## InAsO₄·H₂O (space group P1̄), 300 K
r2SCAN results
median mean free path of heat-carrying phonons: 30 nm
v_median of heat-carrying phonons: 2.7 km s⁻¹

## AgIn₃P₂Se₂ (space group P4̄m2), 300 K
r²SCAN+rVV10 results
median mean free path of heat-carrying phonons: 10 nm
v_median of heat-carrying phonons: 1.4 km s⁻¹
thermal-conductivity-weighted median phonon lifetime: 7.9 ps

## AgZn₂InS₄ (space group I4̄2m), 300 K
r2SCAN results
median mean free path of heat-carrying phonons: 51 nm
v_median of heat-carrying phonons: 1.9 km s⁻¹
thermal-conductivity-weighted median phonon lifetime: 26 ps

## wurtsalt ZnZrN₂ (space group P3m1), 600 K
r2SCAN results
median mean free path of heat-carrying phonons: 7.8 nm
v_median of heat-carrying phonons: 3.3 km s⁻¹
thermal-conductivity-weighted median phonon lifetime: 1.7 ps

## Sr2MgSbAs (space group Cmc21), at 600 K
r²SCAN+rVV10 results
median mean free path of heat-carrying phonons: 14 nm
v_median of heat-carrying phonons: 1.9 km s⁻¹
thermal-conductivity-weighted median phonon lifetime: 6.3 ps

## BaMn2(P2O7)2 (space group P-1), at 300 K
r²SCAN+U results
median mean free path of heat-carrying phonons: 12 nm
v_median of heat-carrying phonons: 2.6 km s⁻¹
thermal-conductivity-weighted median phonon lifetime: 5.2 ps

## Tb₂Te₄O₁₁ (space group C2/c), 600 K
r2SCAN results
median mean free path of heat-carrying phonons: 13 nm
v_median of heat-carrying phonons: 2.3 km s⁻¹
thermal-conductivity-weighted median phonon lifetime: 5.5 ps

## U₂ZrS₅ (space group Pnma), 300 K
r2SCAN results
median mean free path of heat-carrying phonons: 41 nm
v_median of heat-carrying phonons: 2.1 km s⁻¹
thermal-conductivity-weighted median phonon lifetime: 17 ps